DFT results

K2As2P in Fmmm was studied in r2SCAN+rVV10, where its Pugh ratio (K/G) equals 1.83, its longitudinal sound velocity equals 3.34 km/s, its vt equals 1.88 km/s, its vm equals 2.09 km/s, its Debye characteristic temperature equals 201 K and its κph,min equals 0.41 W/(m K).
Within r2SCAN, TiRu3Ga2 in P4/mmm is found to have a modulus of the gallium nuclear quadrupole coupling e²Qq/h of 5.35 MHz and a highest Ga NQR frequency of 2.68 MHz.
Within HSE06 + SOC, the junction between Ga0.9375In0.0625Sb and Ga0.4375Al0.5625Sb on a (001) AlAs0.0625Sb0.9375 substrate is found to have an Ec(Al0.5625Ga0.4375Sb) - Ec(In0.0625Ga0.9375Sb) of 0.489 eV, an Ev(In0.0625Ga0.9375Sb) - Ev(Al0.5625Ga0.4375Sb) of 0.268 eV, a theoretical energy gap of Ga0.9375In0.0625Sb of 0.481 eV and a theoretical energy gap of Ga0.4375Al0.5625Sb of 1.238 eV.
Within r2SCAN, ordered Mg0.5Hg0.5SiAs2 in I-4 (remark: signs depend on the cell's orientation) is found to have an electronic contribution to the Pockels coefficient r63 of -3.77 pm/V, an electronic contribution to the Pockels coefficient r41 of -3.92 pm/V, an electronic contribution to the Pockels coefficient r51 of 0.44 pm/V and an electronic contribution to the Pockels coefficient r13 of 0.42 pm/V.
Within r2SCAN+rVV10, InGa3N4(010) [wurtzite (11-20)] deposited on Ag2SO4(001) is found to have an interface separation energy of 1.25 J/m2, a closest atomic contact across the interface of 1.95 Å and a potential step due to the interface dipole of 0.176 eV.
FeVP4O14 in P1 was studied in r2SCAN+U and HSE06, where its static dielectric constant κ equals 13.
AlGa5Sb6 in R3 was studied in PBEsol (remark: doubtful: the gap is so narrow that the bands may be crossed or inverted), where its theoretical bandgap energy equals 0.1 eV.
the (110) SnGa4Sb2Se surface in I-42m was studied in r2SCAN, where its E_surf equals 0.5 J/m2.
Within r2SCAN, CuCoAs in P4/nmm is found to have an enthalpy of formation of 0.0 eV/atom.
magnesium indium selenide in P-42m was studied in PBEsol, where its enthalpy of formation equals -0.7 eV/atom.
The 57Fe Mössbauer spectrum of C12H16FeN6O2S2 in P-1 was studied in r2SCAN+rVV10, where its δ(Fe) relative to α-Fe equals 0.42 mm/s, its Fe Mössbauer ΔEQ equals 0.99 mm/s, its Vzz at the Fe nucleus equals 5.79 ×10²¹ V/m² and its EFG asymmetry parameter η at the Fe site equals 0.41.
Within r2SCAN, BaLaCuSi3 in Fmmm is found to have a CIE L* of 73, a redness (a*) of -3, a CIE b* of 2 and a C*ab of 3.
Al2Ga3Ca3 in Cmcm was studied in r2SCAN, where its G-modulus equals 37.9 GPa, its Young's modulus of elasticity equals 91.6 GPa, its transverse contraction ratio equals 0.21, its volumetric mass density equals 3.51 g/cc, its hydrostatic bulk modulus equals 52.4 GPa and its universal anisotropy equals 0.22.
Within r2SCAN + SOC, HgAsF7 in P2_1/c is found to have a spin-orbit-induced spin splitting in the valence band of 0.00 meV, a spin-splitting parameter α of the valence band of 0.00 eV Å, a conduction-band spin splitting Δc of 0.00 meV and a conduction-band spin-splitting coefficient α of 0.00 eV Å.
A (110)-oriented slab of In2Cs2As2S (~12 Å thick, indexed on the ordered crystal's axes, outermost Cs replaced by K) was studied in HSE12, where its electron affinity χ equals 2.4 eV.
Ir3Te2Se4 in C2/m was studied in r2SCAN, where its G-modulus equals 58.2 GPa, its Young's modulus of elasticity equals 148 GPa, its transverse contraction ratio equals 0.27, its volumetric mass density equals 10.2 g/cc, its hydrostatic bulk modulus equals 102 GPa and its universal anisotropy equals 0.82.